DFT results

At the DFT-r2SCAN level, InO in I4/mmm shows a cell volume (8 atoms) of 145.7 Å³ and a volume per atom of 18.21 Å³. At the DFT-PBEsol level, LaZnGa2Ge in I4mm shows a cell volume of 196.4 Å³ and a number of formula units Z of 2. According to r2SCAN+D3(BJ)-ATM, monoclinic LaYLuF₃Br₆ in Cm has a cell volume of 707.5 Å³ and a number of atoms in the cell of 24. According to DFT-r2SCAN, SrCaPb4O10 in P1 has a cell volume of 243.2 Å³ and a number of formula units Z of 1. At the r2SCAN+D4 level, CaMgO4 in P21/c shows a cell volume (12 atoms) of 131.9 Å³ and a volume per atom of 11.00 Å³. At the DFT-PBEsol level, Li3InN2 in I41/amd shows a cell volume of 550.6 Å³ and a number of formula units Z of 8. At the DFT-PBEsol level, monoclinic ordered In₀.₆Sc₀.₄N in C2/m shows a cell volume of 240.9 Å³ and a number of atoms in the cell of 20. At the MACE-MPA-0 (machine-learned potential) level, tetragonal GePdNi₂Si₂ in P4mm shows a cell volume (6 atoms) of 81.33 Å³. According to MACE-MPA-0 (machine-learned potential), monoclinic Ir₂Cu₃Al₅ in C2/m has a cell volume of 293.4 Å³ and a number of formula units Z of 2. According to DFT-HSE06, hexagonal CaIrO₃ (calcium iridate) in P6₃22 has a cell volume of 135.0 Å³ and a number of atoms in the cell of 10. At the r2SCAN+U level, monoclinic K₂MnIn₂O₆ in C2/m shows a cell volume of 319.9 Å³ and a number of atoms in the cell of 22. At the DFT-r2SCAN level, hexagonal Hf₂TaC in P6₃/mmc shows a cell volume (Z = 4) of 266.7 Å³. At the DFT-r2SCAN level, cubic VCrMnAl in F-43m shows a cell volume (16 atoms) of 209.6 Å³. According to DFT-PBE, trigonal Ba₂SbI in P3m1 has a cell volume (Z = 1) of 213.4 Å³ and a volume per atom of 53.35 Å³. According to PET-OMAD-S (machine-learned potential), tetragonal ordered Ba₀.₅Ca₀.₅Sc₄Ga₅ in I4/mmm has a cell volume (40 atoms) of 790.9 Å³ and a volume per atom of 19.77 Å³. According to PBE0, monoclinic ordered SnS₀.₅Te₀.₅ in Cm has a cell volume (8 atoms) of 234.1 Å³ and a volume per atom of 29.26 Å³. According to DFT-PBEsol, hexagonal ordered Cs₀.₅Rb₀.₅YO₂ in P-6m2 has a cell volume of 138.4 Å³ and a number of atoms in the cell of 8. At the PET-MAD-S 1.6+D3(BJ) (machine-learned potential) level, tetragonal In₂SbP in P-4m2 shows a cell volume of 118.4 Å³ and a number of formula units Z of 1. At the PET-MAD-S 1.6+D3(BJ) (machine-learned potential) level, Ga2BrCl in Amm2 (remark: doubtful: it relaxed to a cell whose proportions differ from the given one's by over 8%) shows a cell volume (8 atoms) of 217.6 Å³. According to r2SCAN+U, monoclinic BiVO₃ in P2₁/c has a cell volume (20 atoms) of 240.4 Å³. At the r2SCAN+U level, orthorhombic KFeO₂ (potassium ferrite) in Immm shows a cell volume (16 atoms) of 265.6 Å³. According to BLYP, rock-salt BaTe in Fm-3m has a cell volume of 373.8 Å³ and a number of atoms in the cell of 8. According to MACE-MPA-0 (machine-learned potential), orthorhombic VCoSi in Pnma has a cell volume (12 atoms) of 144.6 Å³. At the DFT-r2SCAN level, orthorhombic SrZnO₂ (strontium zinc oxide) in Cmcm shows a cell volume (Z = 4) of 221.9 Å³ and a volume per atom of 13.87 Å³.